First-principles data

Compound; Symmetry; System; Functional; Result
Ag₂As₃La₂; C2/m, monoclinic; -; r2SCAN; "mean La Bader volume 22.6 Å3; mean Ag Bader volume 20.9 Å3; mean As Bader volume 27.8 Å3"
CaPdSn₃; I4mm, tetragonal; -; r2SCAN; density of states at the Fermi level with spin-orbit coupling 0.29 per eV per atom
CuNi₃Y₃; Cmcm, orthorhombic; -; r2SCAN; "V_zz(Cu) 6.19 ×10²¹ V/m²; quadrupole asymmetry parameter for copper 0.30; modulus of the copper nuclear quadrupole coupling e²Qq/h 32.9 MHz; highest Cu NQR frequency 16.7 MHz"
IrLu₆O₁₂; R-3, rhombohedral; -; r2SCAN; "density-of-states mass of conduction electrons 10 m_0; effective conduction band density of states (300 K) 8.5e+20 cm^-3; splitting between the lowest CB and the next like-spin CB 0.00 eV; m_h 6.2 m_0; valence-band density-of-states effective mass 6.0 m_0; valence band effective density of states N_v at 300 K 3.7e+20 cm^-3"
Al3PSb2; P3m1; on the lattice of Ga3PSb2; r2SCAN; "average nearest-neighbor distance ⟨d_NN⟩ 2.518 Å; avg. NN distance at the Al site (4 neighbors) 2.565 Å"
Br₈I₂KU; P-1, triclinic; -; r²SCAN+rVV10; "minimum I–Br interatomic distance 2.57 Å; minimum U–Br interatomic distance 2.67 Å; minimum K–Br interatomic distance 3.26 Å"
CuSe₃SrY; Pnma, orthorhombic; -; r2SCAN; enthalpy of formation -1.80 eV per atom
Cd₂Se₃Zn; Imm2, orthorhombic; -; r²SCAN+rVV10; "minimum Zn–Se interatomic distance 2.44 Å; minimum Cd–Se interatomic distance 2.63 Å"